Calculated properties

compound	symmetry	system	theory	remark	result
Hf2 S4 Se2 Sn1	P3m1	-	HSE06+BSE	-	binding energy of the lowest Q = 0 exciton 0.250 eV
ordered Cs1.5K0.5TeO3	P-3	-	r2SCAN+rVV10	-	electron band mass 1.75 m0
Ga2 Mg4 Zn1	R-3m	-	r²SCAN	-	average net Bader charge per Mg atom 1.50 e; average net Bader charge per Zn atom -1.09 e; average net Bader charge per Ga atom -2.44 e
B1 O3 Tl3	P63/m	-	r²SCAN	-	mean onsite force constant of the thallium atoms 60 N/m; mean onsite force constant of the boron atoms 555 N/m; mean onsite force constant of the oxygen atoms 251 N/m
F6 Ga1 Tl1	R-3	germanium-on-thallium substitution, sublattice concentration 1/4	r2SCAN+D3(BJ)-ATM	-	substitution energy E_sub -1.45 eV
KIn3Cr2O8(OH)6	R-3m	electrons	HSE06 with spin–orbit coupling	The electrons are so heavy that they may hop rather than move in bands, which the calculation assumes	maximum S²σ/τ at 300 K 11 ×10¹⁰ W/(m K² s); maximum S²σ/τ at 600 K 11 ×10¹⁰ W/(m K² s); maximum S²σ/τ at 900 K 10 ×10¹⁰ W/(m K² s)
Li5US5	C2/m	-	derived from displacements and Berry phases for the dielectric response (r2SCAN)	-	lowest polar phonon frequency 73 cm^-1
Au9 Mg1 Mn2	P4/mmm	-	r²SCAN	-	Mn 3d PDOS per atom integrated over occupied states 5.4; occupied Mn 3d band centre relative to EF -3.83 eV; Au 5d PDOS per atom integrated over occupied states 9.7; occupied Au 5d band centre relative to EF -4.80 eV
As1 Fe1 O4	Imma	-	r2SCAN+U shifted to the HSE06 gap	-	long-wavelength refractive index 1.88; ε_inf 3.54; RI at 589 nm 1.94; long-wavelength birefringence 0.111; birefringence Δn at 589 nm 0.123; νd 19
P1 S4 Y1	I41/acd	cerium-on-yttrium substitution, on the 8b lattice site at 0, 0.25, 0.12	r2SCAN with HSE06 band edges	-	(+1/0) donor level above the valence band 0.93 eV; (+1/0) donor level below the conduction band 2.28 eV
Co1 Fe1 Si2 Y1	I-4m2	-	r²SCAN	-	stiffness coefficient c11 254 GPa; stiffness coefficient c12 51.6 GPa; stiffness coefficient c13 65.3 GPa; stiffness coefficient c33 230 GPa; stiffness coefficient c44 108 GPa; stiffness coefficient c66 122 GPa
PdCu3(100)/RuS2(100) stack	-	-	r2SCAN+rVV10 with HSE06 band edges	this method failed a lab check: a barrier's change between two metals on one substrate	n-SBH 0.17 eV; p-SBH 1.58 eV